Calculated properties

[r2SCAN+SOC] monoclinic As8O18Th (C2/c): spin-orbit-induced spin splitting in the valence band = 0.00 meV, valence-band spin-splitting constant = 0.00 eV Å, spin splitting of the conduction band = 0.00 meV, spin-splitting coefficient α for conduction electrons = 0.00 eV Å
[r2SCAN+SOC] monoclinic Ba2O21Se2Ta6 (C2/m): spin-orbit-induced spin splitting in the valence band = 0.00 meV, valence-band spin-splitting constant = 0.00 eV Å, spin splitting of the conduction band = 0.00 meV, spin-splitting coefficient α for conduction electrons = 0.00 eV Å
[r2SCAN+SOC] La5Y11O24 (P1): spin-orbit-induced spin splitting in the valence band = 13 meV, valence-band spin-splitting constant = 0.11 eV Å, spin splitting of the conduction band = 0.00 meV
[r2SCAN+SOC] monoclinic Ba6Ge2O (P21/c): spin-orbit-induced spin splitting in the valence band = 0.00 meV, valence-band spin-splitting constant = 0.00 eV Å, spin splitting of the conduction band = 0.00 meV, spin-splitting coefficient α for conduction electrons = 0.00 eV Å
[r2SCAN+SOC] tetragonal IK5O2Pd (P4/mmm): spin-orbit-induced spin splitting in the valence band = 0.00 meV, valence-band spin-splitting constant = 0.00 eV Å, spin splitting of the conduction band = 0.00 meV, spin-splitting coefficient α for conduction electrons = 0.00 eV Å
[r2SCAN+SOC] rhombohedral Al3B4LaO12 (R32): spin-orbit-induced spin splitting in the valence band = 0.00 meV, spin splitting of the conduction band = 43 meV
[r2SCAN+SOC] C11H20Cl2GeN2 (Cc): spin-orbit-induced spin splitting in the valence band = 0.00 meV, spin splitting of the conduction band = 0.00 meV
[r2SCAN+SOC] monoclinic AlGaTe3 (Cc): spin-orbit-induced spin splitting in the valence band = 9 meV, valence-band spin-splitting constant = 0.22 eV Å, spin splitting of the conduction band = 15 meV
[r2SCAN+SOC] monoclinic Ge2HfO7Sr (C2): spin-orbit-induced spin splitting in the valence band = 0.00 meV, spin splitting of the conduction band = 0.00 meV
[r2SCAN+SOC] monoclinic Bi3O12Ti3Y (Pc): spin-orbit-induced spin splitting in the valence band = 4 meV, spin splitting of the conduction band = 40 meV, spin-splitting coefficient α for conduction electrons = 0.50 eV Å
[r2SCAN+SOC] orthorhombic Cu3RbS5Sc2 (Cmcm): spin-orbit-induced spin splitting in the valence band = 0.00 meV, valence-band spin-splitting constant = 0.00 eV Å, spin splitting of the conduction band = 0.00 meV, spin-splitting coefficient α for conduction electrons = 0.00 eV Å
[r2SCAN+SOC] orthorhombic Na2O2Pd (Immm): spin-orbit-induced spin splitting in the valence band = 0.00 meV, valence-band spin-splitting constant = 0.00 eV Å, spin splitting of the conduction band = 0.00 meV, spin-splitting coefficient α for conduction electrons = 0.00 eV Å
[r2SCAN+SOC] tetragonal Cr2LuNaO8 (I-4m2): spin-orbit-induced spin splitting in the valence band = 0.00 meV, spin splitting of the conduction band = 0.00 meV
[r2SCAN+SOC] monoclinic O3SbSc (C2/c): spin-orbit-induced spin splitting in the valence band = 0.00 meV, valence-band spin-splitting constant = 0.00 eV Å, spin splitting of the conduction band = 0.00 meV, spin-splitting coefficient α for conduction electrons = 0.00 eV Å
[r2SCAN+SOC] cubic Si (elemental silicon) (I-43m): spin-orbit-induced spin splitting in the valence band = 0.00 meV, spin splitting of the conduction band = 0.00 meV
[r2SCAN+SOC] triclinic C15H15N3O2S (P-1): spin-orbit-induced spin splitting in the valence band = 0.00 meV, valence-band spin-splitting constant = 0.00 eV Å, spin splitting of the conduction band = 0.00 meV, spin-splitting coefficient α for conduction electrons = 0.00 eV Å